Values from experiment

Researchers measured Ni (low temperature) and found that its Sommerfeld coefficient is 7.297 mJ/(mol K²).
When Rb (rough value) is measured, the Sommerfeld coefficient is 2.43 mJ/(mol K²).
When Cd is measured, the Sommerfeld coefficient is 0.669 mJ/(mol K²).
Researchers measured Ce3Al11 (La3Al11 type, low-temperature value, magnetically ordered state) and found that its Sommerfeld coefficient is 354 mJ/(mol K²).
When CeAl3 (low-temperature C/T) is measured, the Sommerfeld coefficient is 1600 mJ/(mol K²).
Researchers measured CeAl3 (approximate value, low temperature) and found that its Sommerfeld coefficient is 1700 mJ/(mol K²).
When Tb is measured, the Sommerfeld coefficient is 4.1 mJ/(mol K²).
Researchers measured Ti0.81Mo0.19 (β) and found that its Sommerfeld coefficient is 7.22 mJ/(mol K²).